{"compound": "orthorhombic AgInSTe", "space_group": "#24", "method": "PET-MAD-S 1.6 (machine-learned potential)", "unit cell volume [Å³]": 460.9, "number of formula units Z": 4}
{"compound": "hexagonal PPdSr", "space_group": "#187", "method": "r²SCAN", "unit cell volume [Å³]": 66.18, "number of atoms in the cell": 3}
{"compound": "monoclinic AsBi3Ge2Zn2", "space_group": "#5", "method": "PET-OMAD-S (machine-learned potential)", "unit cell volume [Å³]": 458.7, "number of formula units Z": 2, "volume per atom [Å³]": 28.67}
{"compound": "WCo3Ge4", "space_group": "R3", "method": "r²SCAN", "unit cell volume (hexagonal axes, Z = 3) [Å³]": 320.9, "volume per atom [Å³]": 13.37}
{"compound": "rocksalt InP", "method": "AM05", "unit cell volume (8 atoms) [Å³]": 165.8}
{"compound": "Cr", "space_group": "Pm-3n", "method": "HISS", "unit cell volume (8 atoms) [Å³]": 88.63}
{"compound": "CuPb2As3", "space_group": "Cc", "method": "HSE", "unit cell volume [Å³]": 657.4, "number of formula units Z": 4}
{"compound": "cubic Ni16Si7V6", "space_group": "#225", "method": "GGA-PBE", "unit cell volume (116 atoms) [Å³]": 1346}
{"compound": "orthorhombic As2CoLa6", "space_group": "#26", "method": "r²SCAN+rVV10", "unit cell volume [Å³]": 497.0, "number of formula units Z": 2}
{"compound": "Pt8Si3Ge", "space_group": "P4/mmm", "method": "r²SCAN+D3(BJ)-ATM", "unit cell volume [Å³]": 187.6, "number of formula units Z": 1}
{"compound": "YMoPb", "space_group": "P4/nmm", "method": "r²SCAN", "unit cell volume (6 atoms) [Å³]": 139.0}
{"compound": "orthorhombic As2Li2Si", "space_group": "#43", "method": "r²SCAN", "unit cell volume [Å³]": 775.2, "number of atoms in the cell": 40}
{"compound": "MoP", "space_group": "Cmcm", "method": "OFR2", "unit cell volume (8 atoms) [Å³]": 111.6}
{"compound": "orthorhombic ordered ZnS0.8Se0.2", "space_group": "#44", "method": "Stillinger-Weber (force field)", "unit cell volume [Å³]": 410.3, "number of atoms in the cell": 20, "volume per atom [Å³]": 20.52}
{"compound": "orthorhombic Nb3S6Ti", "space_group": "#51", "method": "r²SCAN+rVV10", "unit cell volume [Å³]": 716.8, "number of formula units Z": 4}
{"compound": "monoclinic Ag3In2Ni", "space_group": "#10", "method": "HSE", "unit cell volume (Z = 1) [Å³]": 106.8, "volume per atom [Å³]": 17.80}